Computed values

compound & symmetry & case & method & remark & result \\
\hline
GeNi$_{2}$Si & Pmn2$_{1}$ & - & r2SCAN & - & states at the Fermi level per eV per atom of its element (Ni 3d) 0.27; states at the Fermi level per eV per atom of its element (Ge 4s) 0.054; states at the Fermi level per eV per atom of its element (Ge 4p) 0.20; states at the Fermi level per eV per atom of its element (Si 3p) 0.17 \\
amorphous In2O3 & - & Se on O's site & HSE06 & this method failed its lab check; a learned potential made the glass & standard deviation over sites of the transition level above valence band (+1/0) 0.23 eV; standard deviation over sites of the transition level above valence band (+2/0) 0.15 eV \\
As$_{2}$CaHfO$_{8}$ & I$\bar{4}$m2 & at a temperature of 600 K & r2SCAN & - & lattice thermal conductivity (a) 3.4 W/(m K); lattice thermal conductivity (b) 3.4 W/(m K); lattice thermal conductivity (c) 4.5 W/(m K) \\
Ca$_{2}$F$_{4}$LiLu$_{2}$NaO$_{8}$Si$_{2}$ & I4$_{1}$/acd & - & PBEsol, at the ground state's structure & - & estimated depth of Ce³⁺'s 5d level below the conduction band 1.23 eV \\
chalcopyrite AlCuSe$_{2}$ & - & - & r²SCAN with spin–orbit coupling & - & undoped Seebeck coefficient with scattering by density of states (900 K) -812 μV/K \\
9R perovskite BaO$_{3}$Si & - & - & HSE06 & - & calculated least direct gap 5.59 eV; calculated band gap with spin-orbit coupling 5.32 eV \\
CaMg14TiO16 & P4/mmm & - & HSE06 & - & sizes of the largest moments within atomic spheres (Ti) 1.31 μB \\
O$_{3}$SnSr & Imma & O$_{\mathrm{i}}$ center, at the defect's most favorable μ limit & r²SCAN with HSE06 band edges & further charges may be stable; The perfect crystal gains by a distortion that a defect or a carrier set off in another calculation, so it is probably unstable at 0 K, and these numbers are for the undistorted form & formation energy with Fermi level at valence band top (charge +1) 1.91 eV; formation energy with Fermi level at valence band top (charge 0) 2.96 eV; formation energy with Fermi level at valence band top (charge -1) 5.88 eV; formation energy with Fermi level at valence band top (charge -2) 8.50 eV \\
CuFeRh2O5 & P63/mmc & - & r²SCAN+U & - & shear modulus 56 GPa; Young's modulus 154 GPa \\
Ag5TeO5 & C2/m & - & r2SCAN & - & absorption of a small sphere in water (400 to 700 nm) 11 μm²/μm³; absorption of a small sphere in water (700 to 1350 nm) 7.4 μm²/μm³ \\
AgInMg$_{2}$S$_{4}$ & I$\bar{4}$2m & electrons & r²SCAN with spin–orbit coupling & - & Seebeck coefficient at 600 K (doping 1e+18 per cm³) -404 μV/K; Seebeck coefficient at 600 K (doping 1e+19 per cm³) -214 μV/K; Seebeck coefficient at 600 K (doping 1e+20 per cm³) -72 μV/K \\
CdCs$_{2}$Se$_{2}$ & Ibam & - & LC-ωPBE+SOC & - & calculated band gap 7.40 eV \\
Ga$_{2}$RhZr$_{2}$ & C2/m & - & r2SCAN & - & plasma frequency 3.08 eV; rms Fermi velocity 3.38 ×10⁵ m/s; resistivity times mean free path 19.2 ×10⁻¹⁶ Ω m²; lowest plasma frequency 2.06 eV; highest plasma frequency 3.59 eV; resistivity times mean free path along best axis 14.8 ×10⁻¹⁶ Ω m² \\
O$_{6}$Ta$_{2}$Zn & Pbcn & at a temperature of 600 K & r2SCAN & - & lattice thermal conductivity 2.0 W/(m K); isotopically pure lattice thermal conductivity 2.0 W/(m K); lattice thermal conductivity in 100 nm grains 1.8 W/(m K); lattice thermal diffusivity 0.59 mm²/s; isochoric heat capacity 3.38 MJ/(m³ K); heat capacity weighted anharmonic linewidth percent of frequency 6.6 \\
LuO$_{8}$RbSe$_{2}$ & P$\bar{3}$ & - & HSE06 & - & calculated band gap 6.10 eV \\
F$_{7}$K$_{2}$Mn$_{2}$Rb & I4/mmm & - & r²SCAN+U & - & Neel temperature 51 K; mean field temperature 97 K; Curie Weiss temperature -103 K; magnon bandwidth 9.9 meV; fastest magnon speed 4.1 km/s \\
Hf$_{4}$Mo & Fmmm & - & PET-OMAD-S (machine-learned potential) & without LO-TO splitting & highest zone-center phonon frequency 191 cm-1 \\
AsCaP & Pm & - & r2SCAN & - & rms displacement along one axis at 298 K (Ca) 0.099 Å; rms displacement along one axis at 298 K (As) 0.096 Å; rms displacement along one axis at 298 K (P) 0.099 Å \\
AgAlF$_{5}$ & C2/c & (10$\bar{1}$) slab & r2SCAN & - & surface ionization energy 8.83 eV \\
Ge$_{2}$MgO$_{7}$Sr$_{2}$ melilite & - & electrons & r²SCAN with spin–orbit coupling & - & Seebeck coefficient at 300 K (doping 1e+18 per cm³) -384 μV/K; Seebeck coefficient at 300 K (doping 1e+19 per cm³) -195 μV/K; Seebeck coefficient at 300 K (doping 1e+20 per cm³) -59 μV/K \\
AgSn2Se3S & R-3m & - & r²SCAN+rVV10 & - & colour CIELAB (L*) 60; colour CIELAB (a*) -1; colour CIELAB (b*) -3; colour CIELAB (C*) 4 \\
C$_{14}$H$_{15}$ClN$_{2}$O & P$\bar{1}$ & - & r²SCAN+rVV10 & - & electrons per atom (filled shells, C 2p) 2.7; band centre from the valence band top (filled shells, C 2p) -5.13 eV; electrons per atom (filled shells, H 1s) 0.6; band centre from the valence band top (filled shells, H 1s) -5.99 eV; electrons per atom (filled shells, O 2p) 4.6; band centre from the valence band top (filled shells, O 2p) -3.85 eV \\
AlBa$_{2}$GaPd$_{2}$ & Ibam & - & r²SCAN+rVV10 & - & nearest neighbours (Pd–Al) 2.53 Å; nearest neighbours (Pd–Ga) 2.57 Å; nearest neighbours (Ba–Pd) 3.35 Å \\
Rb2CaSe2 & Ibam & - & r²SCAN+rVV10 & - & nearest neighbours (Ca–Se) 2.82 Å; nearest neighbours (Rb–Se) 3.38 Å \\